compound  space group  theory  result
TiCoIn  Cmcm  r2SCAN meta-GGA  field gradient Vzz (Ti) 4.79 ×10²¹ V/m²; field gradient's asymmetry (Ti) 0.70; quadrupole coupling size (Ti) 28.6 MHz; highest NQR line (Ti) 5.82 MHz; field gradient Vzz (Co) 7.24 ×10²¹ V/m²; field gradient's asymmetry (Co) 0.34
Tm6SeO12  R-3  r2SCAN meta-GGA  electron density of states mass 0.96 m_e; effective density of conduction states at 300 K 2.4e+19 per cm³; distance to the next conduction band 3.00 eV; hole mass 3.7 m_e; hole density of states mass 10 m_e; effective density of valence states at 300 K 8.5e+20 per cm³